At the HISS level, Fe2Te3O12 in P21/c (remark: not the ground state) shows a volume of the conventional unit cell (Z = 4) of 1050 Å³ and a volume per atom of 15.45 Å³.
At the BEEF-vdW level, TlAsF6 in R-3 shows a volume of the conventional unit cell (hexagonal axes, Z = 3) of 415.5 Å³ and a volume per atom of 17.31 Å³.
At the PET-OMAD-S (machine-learned potential) level, CsCl-type AgLi in Pm-3m shows a volume of the conventional unit cell of 30.00 Å³ and a number of formula units Z of 1.
At the PET-OMAD-S (machine-learned potential) level, HfZrSe4 in P-4m2 shows a volume of the conventional unit cell (6 atoms) of 139.2 Å³.